First-principles data

Task: estimate the MACE-MPA-0 (machine-learned potential) result for Cu4GeSiO8 (space group #82).
Answer: volume of the conventional unit cell 335.1 Å³ and number of atoms in the cell 28

Task: estimate the PBEsol result for Ti5ZrO8 (space group #65).
Answer: unit cell volume 284.1 Å³, number of atoms in the cell 28 and volume per atom 10.15 Å³

Task: estimate the vdW-DF3-opt1 result for Pb2AlYMg (space group #156).
Answer: unit cell volume 134.5 Å³ and number of atoms in the cell 5

Task: estimate the optB86b-vdW result for PtCa2O4 (space group #55).
Answer: cell volume V (Z = 2) 176.7 Å³ and volume per atom 12.62 Å³